orthorhombic Zn16Hf (Cmcm, No. 63) by DFT-r2SCAN => total spin moment 0.00 μB/formula unit
rhombohedral PrCsS2 (R-3m, No. 166) by TASK (remark: other calculations of this phase find no net moment) => total spin moment 2.00 μB/formula unit
Fe2Co3Ga (C2/m) by PBEsol+SOC (remark: another spin order may be lower) => total spin moment 9.4 μB/formula unit
L12 Zn3Mn (Pm-3m, No. 221) by DFT-r2SCAN (remark: not the ground state) => total spin moment 3.24 μB/formula unit
tetragonal CuCa2O2Br2 (I4/mmm, No. 139) by r2SCAN+rVV10 => total spin moment 0.00 μB/formula unit
cubic GaSm3C (Pm-3m, No. 221) by DFT-r2SCAN (remark: 4f moments left out) => total spin moment 0.00 μB/formula unit
orthorhombic MnZrP (Pnma, No. 62) by HSE12 => total spin moment 2.84 μB/formula unit
Pd2SnBi2 (Cmc21) by r2SCAN+rVV10 => total spin moment 0.00 μB/formula unit
MnRuPt4Al2 (R-3m) by DFT-r2SCAN (remark: another spin order may be lower) => total spin moment 4.72 μB/formula unit
HfVSe2Te2 (Cm) by HSE06+D3(BJ) (remark: another spin order may be lower) => total spin moment 1.55 μB/formula unit
hexagonal Co5W (P-62m, No. 189) by HISS (remark: doubtful: the cell isn't fully relaxed) => total spin moment 8.98 μB/formula unit
cubic Be2CuNi (Fm-3m, No. 225) by DFT-PBE => total spin moment 0.00 μB/formula unit